First-principles data

Crystal  Space group  Case  Theory  Remark  Only stable charge [e]
monoclinic IGZO (InGaZnO4)  P2/m  aluminum–aluminum defect pair (Al_Ga–Al_Zn), atomically ordered alloy  hybrid DFT (HSE06)  shallow levels aren't counted  1